monoclinic Cs5NpS6 [C2/m, no. 12] was studied in r²SCAN+rVV10, where its electron density of states mass equals 29 m_e, its effective density of conduction states at 300 K equals 3.9e+21 per cm³, its distance to the next conduction band equals 0.39 eV, its hole mass equals 4.2 m_e, its hole density of states mass equals 8.7 m_e and its effective density of valence states at 300 K equals 6.4e+20 per cm³.
tetragonal Ir3Si [I4/mcm, no. 140] was studied in DFT-r2SCAN, where its reflectance (450 nm) equals 60 %, its reflectance (550 nm) equals 56 %, its reflectance (633 nm) equals 58 % and its reflectance (650 nm) equals 57 %.
Within r²SCAN+U, a statistically disordered mixed crystal of (VxGa1−x)2O3 (x = 0.75) [C2/c, no. 15] is found to have a mixing energy of 15.2 meV/atom, an interaction parameter of 0.203 eV per shared site, a net spin moment of 0.00 μB/atom, a density of 5.26 g/cm³ and a volume above Vegard's law of 0.4 %.
hexagonal NdZn5 [P6/mmm, no. 191] was studied in DFT-r2SCAN, where its mean on site force constant (Nd) equals 97 N/m and its mean on site force constant (Zn) equals 82 N/m.
HoScO3 [Pnma] was studied in DFT-r2SCAN, where its isochoric specific heat at 298 K equals 0.380 J/(g K).
trigonal Cs2NaNiCl6 [P-3m1, no. 164] was studied in r²SCAN+U+rVV10, where its plasma frequency equals 0.89 eV, its rms Fermi velocity equals 1.73 ×10⁵ m/s, its resistivity times mean free path equals 111 ×10⁻¹⁶ Ω m², its lowest plasma frequency equals 0.08 eV, its highest plasma frequency equals 1.09 eV and its resistivity times mean free path along best axis equals 74.0 ×10⁻¹⁶ Ω m².
MoNi3 [R-3m] (on the lattice of MoPd3) was studied in DFT-PBEsol, where its density of states within about 0.2 eV of the Fermi level equals 1.740 states/eV per atom and its mean Fermi velocity equals 2.264 10⁵ m/s.
Within r²SCAN+rVV10, tetragonal SmPoCl [P4/nmm, no. 129] is found to have a nearest neighbours (Sm–Cl) of 2.94 Å and a nearest neighbours (Sm–Po) of 3.32 Å.
cubic Cs2RbRhO6 [Fm-3m, no. 225] was studied in DFT-r2SCAN (remark: doubtful), where its mean distance to the nearest neighbour equals 2.222 Å and its mean distance from the Rh site to its 6 nearest neighbours equals 1.853 Å.
monoclinic Mg2HfZrN4 [P2/m, no. 10] was studied in DFT-r2SCAN, where its highest phonon frequency equals 682 cm-1, its highest longitudinal phonon frequency at gamma equals 676 cm-1, its mean phonon frequency equals 366 cm-1, its Debye temperature of the mean phonon frequency equals 702 K, its widest phonon gap equals 0 cm-1 and its zero point energy equals 68.0 meV/atom.
monoclinic Mn5Hg [C2/m, no. 12] (double counting: fixed, bands: pbesol, kelvin: 600) was studied in PBEsol+DMFT at 600 K with a fixed double counting, where its magnetic ions' share of the states at the poorer edge of the gap by DMFT, taken as 0 if there is no gap or a wide band sets it equals 0.00 % and its mean lasting moment of the Mn atoms by DMFT equals 3.53 μB.
Within DFT-r2SCAN, MgCo6Ga5 [Immm] is found to have an elastic constant (C44) of 120 GPa, an elastic constant (C55) of 65.8 GPa and an elastic constant (C66) of 118 GPa.
Within DFT-r2SCAN, wurtzstannite copper zinc germanium sulfide (remark: signs depend on the cell's orientation) is found to have an ions' part of the Pockels coefficient (r33) of -0.70 pm/V, an ions' part of the Pockels coefficient (r23) of 0.92 pm/V, an ions' part of the Pockels coefficient (r42) of 0.31 pm/V, an ions' part of the Pockels coefficient (r51) of 0.50 pm/V and an ions' part of the Pockels coefficient (r13) of 0.18 pm/V.
Within DFT-r2SCAN, hexagonal CaMg3Cu2 [P6/mmm, no. 191] is found to have an interband ε2 (3 eV) of 5.2 and an interband ε2 (5 eV) of 3.0.
Within DFT-r2SCAN, hexagonal La5AuGe3 [P-62m, no. 189] is found to have a net spin moment (with spin-orbit coupling) of 1.61 μB per formula unit.
Within DFT-r2SCAN, Nb2Cr2C3 [C2/m] is found to have a volume of 11 Å³/atom.
Within DFT-r2SCAN, rhombohedral Sc3Cu2Zn7 [R-3m, no. 166] is found to have a resistivity times mean free path along worst axis of 12.7 ×10⁻¹⁶ Ω m².
Within DFT-r2SCAN, monoclinic Na7BiMg2HgTeO12 [C2, no. 5] is found to have a volume of 12 Å³/atom.
trigonal CdHg2Zn3Se6 [P3m1, no. 156] was studied in PET-MAD-S 1.6+D3(BJ) (machine-learned potential), where its lowest optical phonon at the zone centre (negative if imaginary) equals 16.72 cm⁻¹.
Within r²SCAN and HSE06, monoclinic LiSr2Fe2N3 [C2/c, no. 15] is found to have a static permittivity of 14.
Heusler Co2ZrSn [Fm-3m, no. 225] was studied in DFT-r2SCAN, where its wavelength (dip in reflectance) equals 530 nm and its reflectance (dip in reflectance) equals 46 %.
orthorhombic La3NiGe2 [Pnma, no. 62] was studied in DFT-r2SCAN, where its elastic constant (C11) equals 96.2 GPa, its elastic constant (C12) equals 40.3 GPa, its elastic constant (C13) equals 45.2 GPa, its elastic constant (C22) equals 108 GPa, its elastic constant (C23) equals 38.2 GPa and its elastic constant (C33) equals 64.1 GPa.
Within DFT-r2SCAN, tetragonal potassium tetrafluorocuprate(II) [I4/mmm, no. 139] is found to have a log moment slope with log volume of -0.05 and a hydrostatic bulk modulus of 47.6 GPa. In the lab, K2CuF4 (tetragonal) shows a bulk modulus of 37.63 GPa (298 K, adiabatic, Hill average of single-crystal constants, Brillouin scattering).
Within r²SCAN+rVV10 shifted to the HSE06 gap, C16H14N2O10 [P-1] is found to have an onset of direct absorption at 1 per μm of 3.33 eV, a calculated onset above band gap of 0.02 eV, an onset of direct absorption at 10 per μm of 3.66 eV, a direct absorption at 589 nm of 0.00 per μm and an efficiency of an ideal solar cell 0.5 μm thick by direct absorption of 1.7 %.